1. tetragonal Fe1 Mg1 O2 (P4/mmm, tetragonal): SevenNet-l3i5 (machine-learned potential) volume of the conventional unit cell 39.44 Å³, number of formula units Z 1
2. Rb2CdSnTe4 (I-42m): r2SCAN+rVV10 volume of the conventional unit cell (16 atoms) 573.8 Å³, volume per atom 35.86 Å³
3. hexagonal Ge1 N2 Ti3 (P6$_{3}$/mmc, hexagonal): PBEsol volume of the conventional unit cell 136.6 Å³, number of formula units Z 2
4. monoclinic Ca1 K1 Na1 S4 Si1 (P2$_{1}$, monoclinic): HSE06 volume of the conventional unit cell (32 atoms) 779.5 Å³
5. CaRh3B2 (P6/mmm): r2SCAN volume of the conventional unit cell (6 atoms) 78.00 Å³
6. hexagonal Ba1 O3 Tc1 (P6$_{3}$/mmc, hexagonal): r2SCAN volume of the conventional unit cell (Z = 2) 148.7 Å³
7. orthorhombic Ga2 In4 P3 Sb3 (Pmm2, orthorhombic): HSE06 volume of the conventional unit cell 337.3 Å³, number of atoms in the cell 12, volume per atom 28.11 Å³
8. trigonal Ba1 Co1 O2 (P3$_{1}$21, trigonal): r2SCAN+rVV10 volume of the conventional unit cell 195.8 Å³, number of formula units Z 3